First-principles data

We ran r2SCAN+rVV10 on AlN(11-20) [P63mc]/KBr(100) [Fm-3m] and found that its work of separation per unit area is 0.35 J m⁻², its d_min (film–substrate) is 2.63 Å and its potential step due to the interface dipole is 1.35 eV.

We ran r2SCAN+rVV10 on ZrO2(100) [P42/nmc]/Bi12GeO20(110) [I23] and found that its work of separation per unit area is 1.39 J m⁻², its d_min (film–substrate) is 2.11 Å and its potential step due to the interface dipole is 0.191 eV.